Q: What does r²SCAN give for LuMo5ReSe2S6 (space group P1, No. 1)?
A: The theoretical density is 6.90 g/cm3, the ΔE vs. competing phases is 2 meV/atom and the cohesive energy (E_coh) is 5.17 eV atom⁻¹.

Q: What does r²SCAN give for LaThRu2 (space group I-4m2, No. 119)?
A: The theoretical density is 10.49 g/cm3, the cohesive energy (E_coh) is 5.93 eV atom⁻¹ and the density of states at the Fermi level is 0.772 per eV per atom.

Task: estimate the r²SCAN result for TlRuCrO6 (space group P-31m, No. 162).
Answer: theoretical density 7.148 g/cm3, mean nearest-neighbor separation 1.959 Å, unit cell dimension a 5.080 Å and c lattice constant 9.428 Å

Q: What does r²SCAN give for Hg3Cd4Te6I2 (space group Cm)?
A: The theoretical density is 6.23 g/cm3, the ΔE vs. competing phases is 26 meV/atom and the cohesive energy (E_coh) is 1.88 eV atom⁻¹.

Task: estimate the r²SCAN+U result for CsMnFeF6 (space group Imma).
Answer: theoretical density 3.98 g/cm3 and ΔE vs. competing phases -16 meV/atom

Q: What does r²SCAN give for ZrAgZn (space group P6_3/mmc, No. 194)?
A: The theoretical density is 8.30 g/cm3, the ΔE vs. competing phases is 40 meV/atom, the cohesive energy (E_coh) is 3.52 eV atom⁻¹ and the density of states at the Fermi level is 0.46 per eV per atom.

In experiments on CaP2O6 (tetragonal), the density is 2.82 g/cm³.
Task: estimate the r²SCAN result for gamma-CaP2O6.
Answer: theoretical density 2.79 g/cm3, ΔE vs. competing phases -16 meV/atom and cohesive energy (E_coh) 5.60 eV atom⁻¹

Q: What does r²SCAN+rVV10 give for Ta3Al3Bi4 (space group I-43d)?
A: The theoretical density is 9.95 g/cm3, the ΔE vs. competing phases is 958 meV/atom, the cohesive energy (E_coh) is 3.88 eV atom⁻¹ and the density of states at the Fermi level is 0.74 per eV per atom.

In the lab, Pd4S (P-421c) shows a density of 10.27 g/cm³ (single crystal, 298 K).
Q: What does r²SCAN+rVV10 give for Pd4S (space group P-42_1c, No. 114)?
A: The theoretical density is 10.35 g/cm3, the ΔE vs. competing phases is -11 meV/atom, the cohesive energy (E_coh) is 4.40 eV atom⁻¹ and the density of states at the Fermi level is 0.48 per eV per atom.

Q: What does r²SCAN give for Ni2CrS4 (space group Imma, No. 74)?
A: The theoretical density is 4.42 g/cm3, the ΔE vs. competing phases is 20 meV/atom, the cohesive energy (E_coh) is 4.17 eV atom⁻¹ and the density of states at the Fermi level is 0.36 per eV per atom.

Task: estimate the r²SCAN result for AgZn(SeO4)2 (space group C2/m, No. 12).
Answer: theoretical density 4.79 g/cm3

Task: estimate the PBEsol result for MnSiP5 (space group P1, No. 1).
Answer: theoretical density 3.81 g/cm3 and ΔE vs. competing phases 35 meV/atom